DFT results

When PbSi2CGe2 (space group P3m1) (+3% biaxial strain in the (11-20) plane) is calculated with DFT (PBEsol), the lowest q = 0 optical phonon frequency ν_opt (minus sign if imaginary) is 57.60 cm^-1.
When Pb2SnSTe2 (space group No. 156) (+0.8% biaxial strain in the (0001) plane) is calculated with DFT (r2SCAN), the lowest q = 0 optical phonon frequency ν_opt (minus sign if imaginary) is -28.69 cm^-1.
We ran PET-MAD-S 1.6 (machine-learned potential) on HgMg2ZnSeTe3 (space group No. 38) and found that its lowest q = 0 optical phonon frequency ν_opt (minus sign if imaginary) is 24.86 cm^-1.
When ScLa2Y (space group P4/mmm) is calculated with hybrid DFT (HSE06), the lowest q = 0 optical phonon frequency ν_opt (minus sign if imaginary) is -34.29 cm^-1.